Task: estimate the r2SCAN+U, scaled to measurement result for CaZnSi₂O₆ clinopyroxene.
Answer: Mn²⁺ emission energy (r2SCAN+U) 1.83 eV